DFT results

1. cubic BaNaO₆WY [F4̄3m]: r2SCAN meta-GGA unit cell volume 573.4 Å³, number of atoms in the cell 40
2. Cr2UO9 [P-1]: r2SCAN+rVV10 unit cell volume (24 atoms) 367.2 Å³
3. chalcopyrite silver aluminum selenide [I4̄2d]: r2SCAN+rVV10 unit cell volume 388.3 Å³, number of formula units Z 4
4. polarite (BiPd): r2SCAN meta-GGA unit cell volume 686.4 Å³, number of atoms in the cell 32
5. trigonal HfMoN₃Nb [P312]: BEEF-vdW unit cell volume (Z = 2) 132.4 Å³
6. La2Ni9Zn8 [R-3m]: r2SCAN meta-GGA unit cell volume (hexagonal axes) 798.6 Å³, number of atoms in the cell 57
7. CrSiTe3 [R-3]: rev-vdW-DF2 unit cell volume (hexagonal axes, Z = 6) 820.5 Å³
8. hexagonal Ti (titanium) [P6/mmm]: RPBE unit cell volume (3 atoms) 52.77 Å³, volume per atom 17.59 Å³
9. triclinic BaCaPbSe₄Sr [P1]: PET-MAD-S 1.6+D3(BJ) (machine-learned potential) unit cell volume 723.6 Å³, number of atoms in the cell 24, volume per atom 30.15 Å³
10. rhombohedral GaInSc₂Se₆ [R3]: SevenNet-l3i5 (machine-learned potential) unit cell volume (hexagonal axes, 30 atoms) 754.4 Å³
11. tetragonal FNbO₃Tl₂ [I4mm]: r2SCAN meta-GGA unit cell volume 237.1 Å³, number of formula units Z 2
12. hexagonal SbTa [P6̄m2]: r2SCAN+rVV10 unit cell volume 41.58 Å³, number of atoms in the cell 2
13. LiMgInF6 [P42nm]: r2SCAN meta-GGA unit cell volume 210.4 Å³, number of atoms in the cell 18
14. orthorhombic Ag₅Au₆In [Immm]: r2SCAN meta-GGA unit cell volume (24 atoms) 424.4 Å³
15. Ag2CdGeTe4 [I-42m]: r2SCAN+rVV10 unit cell volume (16 atoms) 506.2 Å³, volume per atom 31.64 Å³
16. tetragonal AgCuPd₄Sc₆ [I4/mmm]: PET-MAD-S 1.6 (machine-learned potential) unit cell volume 434.4 Å³, number of formula units Z 2
17. orthorhombic F₄Ra₄SeTe [Cmmm]: PET-MAD-S 1.6 (machine-learned potential) unit cell volume 586.5 Å³, number of atoms in the cell 20
18. monoclinic Al₂As₃B₂P [Cm]: r2SCAN meta-GGA unit cell volume (Z = 2) 282.9 Å³
19. tetragonal AsCaNNi [P4/nmm]: PET-OMat-S (machine-learned potential) unit cell volume (8 atoms) 121.5 Å³
20. tetragonal AsGeNb [P4/nmm]: DFT (PBEsol) unit cell volume (Z = 2) 99.79 Å³
21. Co6O7 [C2/m]: r2SCAN+U+rVV10 unit cell volume 266.0 Å³, number of atoms in the cell 26, volume per atom 10.23 Å³
22. orthorhombic AlMo [Cmmm]: DFT (PBEsol) unit cell volume (4 atoms) 60.09 Å³, volume per atom 15.02 Å³
23. rhombohedral CoSi₂Zr [R3̄m]: DFT-LDA unit cell volume (hexagonal axes) 167.6 Å³, number of formula units Z 3
24. CsCl-type HfRu: PET-OMat-S (machine-learned potential) unit cell volume 34.09 Å³, number of atoms in the cell 2, volume per atom 17.04 Å³